crystal; symmetry; functional; remark; result
BiInS2; P21/m; r2SCAN+rVV10; -; volume of the unit cell (Z = 2) 206.4 Å³
Ta5MoIr6; Pm, No. 6; GGA-PBEsol; -; volume of the conventional unit cell (12 atoms) 185.6 Å³
Hg; R-3m; GGA-PBE; doubtful; "unit cell volume (hexagonal axes) 88.60 Å³; number of atoms in the cell 3"
α-titanium nitride bromide; Pmmn, No. 59; r²SCAN; -; "cell volume V 114.2 Å³; number of formula units Z 2"
V2Al; P42/mnm, No. 136; PET-OMat-S (machine-learned potential); -; "unit cell volume 420.8 Å³; number of formula units Z 10"
NaCd2InSe4; I-42m, No. 121; PET-OMAD-S+D3(BJ) (machine-learned potential); -; "volume of the unit cell (Z = 2) 449.7 Å³; volume per atom 28.10 Å³"
Sr3PbN; Pm-3m; r²SCAN; -; "unit-cell volume 145.2 Å³; number of atoms in the cell 5; volume per atom 29.03 Å³"
GaScO3; Cm; MACE-MPA-0 (machine-learned potential); -; "conventional cell volume (Z = 4) 242.7 Å³; volume per atom 12.14 Å³"
NbRuN2; P-6, No. 174; MACE-MPA-0 (machine-learned potential); -; "conventional cell volume 132.0 Å³; number of formula units Z 3"
Ta2VN3; Ima2, No. 46; PET-OMat-S (machine-learned potential); -; "cell volume 259.8 Å³; number of atoms in the cell 24"
open-framework silicon (Si24); -; Tersoff (force field); -; volume of the conventional unit cell (24 atoms) 527.6 Å³
HoSnBi; Cmcm, No. 63; r2SCAN+rVV10; -; cell volume (12 atoms) 327.0 Å³
Lu3ScBi4; Pm-3m, No. 221; r²SCAN; -; unit cell volume (8 atoms) 233.8 Å³
Heusler Pd2TiSn; Fm-3m; HSEsol; -; "volume of the unit cell 255.8 Å³; number of atoms in the cell 16"
TaAl2; Fddd, No. 70; PET-OMat-S (machine-learned potential); -; "unit cell volume 399.9 Å³; number of atoms in the cell 24"
KRuRhSb2; P4/nmm, No. 129; r²SCAN; -; unit cell volume (Z = 2) 254.2 Å³
Ba2FeAlO5; Imma, No. 74; PBE+U; -; cell volume V (Z = 4) 525.6 Å³
NiCo2Ge2; P3m1; LDA; -; "unit cell volume 60.84 Å³; number of atoms in the cell 5"
CaMg3Zn; P21/m, No. 11; PET-MAD-S 1.6 (machine-learned potential); -; "unit cell volume 243.5 Å³; number of formula units Z 2"
UFe2Ge2; I4/mmm, No. 139; GGA-PBEsol; -; unit-cell volume (10 atoms) 150.5 Å³
Pd2AgSb; P4/mmm, No. 123; PET-OMat-S (machine-learned potential); doubtful: it relaxed to a cell whose proportions differ from the given one's by over 8%; "volume of the unit cell 70.36 Å³; number of formula units Z 1; volume per atom 17.59 Å³"
Ba3GaO; Pm-3m, No. 221; r²SCAN; -; cell volume V (5 atoms) 160.2 Å³
tantalum pentoxide (Ta2O5); Pnma, No. 62; GGA-PBEsol; -; "conventional cell volume 390.5 Å³; number of atoms in the cell 28"
RhPtAl2; P4/mmm, No. 123; GGA-PBE; -; "unit cell volume 56.54 Å³; number of atoms in the cell 4"
ordered ZnSe0.4Te0.6; Imm2, No. 44; GGA-PBEsol; -; "unit-cell volume 511.6 Å³; number of atoms in the cell 20"
Sc4Bi2PSe; P4/mmm, No. 123; PET-OMat-S (machine-learned potential); -; "cell volume 189.7 Å³; number of atoms in the cell 8"
SrEuAu2Zn4Ge2; Amm2, No. 38; HSE; -; "unit cell volume 414.9 Å³; number of formula units Z 2; volume per atom 20.74 Å³"
CsLiZnCl4; I-4, No. 82; r2SCANh; -; "unit-cell volume 447.9 Å³; number of formula units Z 2; volume per atom 31.99 Å³"
tistarite (titanium(III) oxide); -; B3LYP; -; "volume of the conventional unit cell (hexagonal axes) 323.1 Å³; number of atoms in the cell 30"
Na2HgSiS4; I-42m, No. 121; HSE; -; "cell volume V (16 atoms) 390.5 Å³; volume per atom 24.41 Å³"
ScIBr; P21/m, No. 11; r2SCAN+D3(BJ); -; unit-cell volume (Z = 2) 179.4 Å³
D024 TiPt3; -; r²SCAN; -; "unit cell volume 241.1 Å³; number of formula units Z 4"